First-principles data

According to DFT (r2SCAN), Hf2Pd3Hg in P4mm, #99 has a lightness in the CIE L*a*b* color space of 71, an a* coordinate in CIELAB color space of -1, a colour coordinate b* of -3 and a CIELAB chroma C* of 3.

At the DFT (r2SCAN) level, KBa2AcF8 in I-4m2, #119 shows a nearest-neighbour bond length d(Ac–F) of 2.53 Å, a nearest-neighbour bond length d(Ba–F) of 2.67 Å and a nearest-neighbour bond length d(K–F) of 2.74 Å.